| formula | space group | system | theory | remark | result |
|---|---|---|---|---|---|
| Sr2Zn3O5 | Immm | electrons | r2SCAN+SOC | The undoped crystal's own electrons and holes change the coefficient by 10 μV/K or more up to 10¹⁸ per cm³ at 900 K, and the second set's often at heavier doping and lower temperature too. Those values hang on the gap, and on giving electrons and holes the same relaxation time. r2SCAN usually makes a gap too narrow. HSE06 gives these bands a gap of 2.01 eV | thermoelectric power at 300 K and a carrier density of 1e+18 cm⁻³ -352 μV K⁻¹; thermoelectric power at 300 K and a carrier density of 1e+19 cm⁻³ -167 μV K⁻¹; thermoelectric power at 300 K and a carrier density of 1e+20 cm⁻³ -48 μV K⁻¹ |
| ScPO4 | Cmmm, orthorhombic | - | QSGW | - | computed minimum direct energy gap 4.638 eV |
| (110)-oriented ordered Sr0.5Ca1.5Zn surface | P4mm, tetragonal | film thickness 7.9 Å | DFT (PBEsol) | - | surface energy 0.59 J m⁻² |
| MnCr2AsO8 | Cmmm, orthorhombic | - | hybrid DFT (HSE06) | - | computed bandgap E_g for a single spin orientation 2.94 eV |